We ran r2SCAN on hexagonal ordered Hf0.375Zr0.625N (P-6m2) and found that its r2SCAN full-QHA average linear CTE at 300 K is 6.5 ×10⁻⁶ K⁻¹, its absolute ratio of negative- to positive-Grüneisen mode contributions to thermal expansion at 300 K, calculated with r²SCAN is 0.00 % and its thermal pressure slope ΔP_th/ΔT from 300 to 1000 K (r2SCAN) is 5.86 MPa/K.